With DFT-r2SCAN, we obtain for ZnCuNiBa in R3m an absorption of a small sphere in water (400 to 700 nm) of 24 μm²/μm³ and an absorption of a small sphere in water (700 to 1350 nm) of 6.4 μm²/μm³.
With DFT-r2SCAN, we obtain for AlSbO4 in Cmmm (for T = 300 K) a frequency below which heat is carried (50%) of 125 cm-1 and a frequency below which heat is carried (90%) of 313 cm-1.
With r2SCAN, without spin-orbit coupling, over all directions, we obtain for K2SnSi3O9·H2O in P2_12_12_1 an electron effective mass of 0.51 electron masses.
With DFT-r2SCAN, we obtain for Au5Sb3 in P4/mmm an interband ε2 (3 eV) of 9.6 and an interband ε2 (5 eV) of 4.1.
With DFT-r2SCAN, we obtain for Al3PAsSb in Cm (+4.5% [010]/[001] shear strain) a lowest optical phonon at the zone centre (negative if imaginary) of 54.99 cm⁻¹.
With r2SCAN shifted to the HSE06 gap, we obtain for ReRb2ClF5 in I4mm a refractive index at long wavelengths of 1.55, an electronic permittivity of 2.40, a refractive index at 589 nm of 1.56, a birefringence at long wavelengths of 0.062, a birefringence at 589 nm of 0.068 and a Abbe number of 56.
With WC, we obtain for AuKSe2O8 in P-1 (remark: doubtful: it includes the strain energy of another functional's geometry) a formation energy of -0.69 eV per atom.
With r2SCAN+rVV10, we obtain for CaSb4O4(SO4)2(OH)2·2H2O in C2/c an energy above hull of 0.0 meV/atom, a cohesive energy of 4.29 eV/atom, a density of 4.14 g/cm³ and a formation energy with spin-orbit coupling of -1.555 eV/atom. As measured, it has a density of 4.06 g/cm³ (peretaite, from X-ray cell).